1. Sc5P4O (I4, tetragonal): r2SCAN (remark: metallic, and in good metals electrons carry most of the heat) bulk over shear modulus 1.47, longitudinal sound speed 7.22 km/s, transverse sound speed 4.31 km/s, mean sound speed 4.77 km/s, Debye temperature 547 K, minimum lattice thermal conductivity 1.3 W/(m K)